First-principles data

formula; space group; case; functional; result
PtK2Br4; P4/mmm; n-type carriers; HSE06 with spin–orbit coupling; "Seebeck coefficient at 300 K (doping 1e+18 per cm³) -497 μV/K; Seebeck coefficient at 300 K (doping 1e+19 per cm³) -302 μV/K; Seebeck coefficient at 300 K (doping 1e+20 per cm³) -128 μV/K; Seebeck coefficient at 300 K (doping 1e+21 per cm³) -34 μV/K"
ordered Ga2Te2.5Se0.5; P1; -; HSE06; "density 5.287 g/cm³; mean distance to the nearest neighbour 2.541 Å; lattice constant a 7.197 Å; lattice constant b 7.228 Å; lattice constant c 7.250 Å; mean distance from Se to its 2 nearest neighbours 2.368 Å"
PdLaSi; P-6m2; +2.4% uniaxial strain parallel to [1-100]; PET-MAD-S 1.6 (machine-learned potential); volume 22.4 Å³ per atom
La1.25Gd0.75O3; Ia-3; random alloy; r2SCAN; volume 17.4 Å³ per atom
Pd2PtAg; Cmmm; -; r2SCAN; bulk modulus 185 GPa
Ga3La10As3; P-62m; -; r2SCAN; "quadrupole coupling size (As) 49.8 MHz; highest NQR line (As) 26.4 MHz"
4H-SiC; P6_3mc; pair made of vanadium replacing silicon and a vacancy on the carbon sublattice; r2SCAN; "transition level above valence band (+2/+1) -0.01 eV; transition level above valence band (+1/0) 1.04 eV; transition level above valence band (0/-1) 1.25 eV; transition level above valence band (-1/-2) 2.34 eV"
C20H44Li2N4; P-1; vacancy on the hydrogen sublattice (VH); HSE06; "transition level above valence band (0/-1) 2.64 eV; transition level below conduction band (0/-1) 1.70 eV"